Computed values

When orthorhombic F4 Fr1 La1 [Pnma] is calculated with r²SCAN, the rms displacement along one axis at 0 K (Fr) is 0.039 Å, the rms displacement along one axis at 0 K (La) is 0.034 Å and the rms displacement along one axis at 0 K (F) is 0.067 Å.

When monoclinic Al2 Ga1 O6 Sc1 [C2/c] is calculated with r²SCAN, the rms displacement along one axis at 0 K (Sc) is 0.041 Å, the rms displacement along one axis at 0 K (Ga) is 0.037 Å, the rms displacement along one axis at 0 K (Al) is 0.042 Å and the rms displacement along one axis at 0 K (O) is 0.052 Å.

When 4H-BaMnO3 [P63/mmc] is calculated with r²SCAN+U, the rms displacement along one axis at 0 K (Ba) is 0.035 Å, the rms displacement along one axis at 0 K (Mn) is 0.034 Å and the rms displacement along one axis at 0 K (O) is 0.055 Å.

When Sr3MoO6 [R-3] is calculated with r²SCAN, the rms displacement along one axis at 0 K (Sr) is 0.040 Å, the rms displacement along one axis at 0 K (Mo) is 0.033 Å and the rms displacement along one axis at 0 K (O) is 0.058 Å.

We ran r²SCAN on orthorhombic In2 O5 Sn1 [Pnma] and found that its rms displacement along one axis at 0 K (In) is 0.035 Å, its rms displacement along one axis at 0 K (Sn) is 0.030 Å and its rms displacement along one axis at 0 K (O) is 0.058 Å.

When orthorhombic Ba2 O3 Sr1 [Immm] is calculated with r²SCAN, the rms displacement along one axis at 0 K (Ba) is 0.038 Å, the rms displacement along one axis at 0 K (Sr) is 0.042 Å and the rms displacement along one axis at 0 K (O) is 0.069 Å.

We ran r²SCAN+rVV10 on Sr4SeS3 [C2/m] and found that its rms displacement along one axis at 0 K (Sr) is 0.042 Å, its rms displacement along one axis at 0 K (Se) is 0.043 Å and its rms displacement along one axis at 0 K (S) is 0.054 Å.

When triclinic Ba2 Cl2 Ni1 O10 Te4 [P-1] is calculated with r²SCAN+U, the rms displacement along one axis at 0 K (Ba) is 0.040 Å, the rms displacement along one axis at 0 K (Ni) is 0.044 Å, the rms displacement along one axis at 0 K (Te) is 0.037 Å, the rms displacement along one axis at 0 K (Cl) is 0.062 Å and the rms displacement along one axis at 0 K (O) is 0.063 Å.